| crystal | symmetry | functional | valence spin splitting [meV] | valence spin splitting coefficient α [eV Å] | conduction spin splitting [meV] | conduction spin splitting coefficient α [eV Å] |
|---|---|---|---|---|---|---|
| Ba2NF | I41/amd | r2SCAN + spin-orbit coupling | 0.00 | 0.00 | 0.00 | 0.00 |
| monoclinic CsKCl₆ | P2/m, No. 10 | r2SCAN + spin-orbit coupling | 0.00 | 0.00 | 0.00 | 0.00 |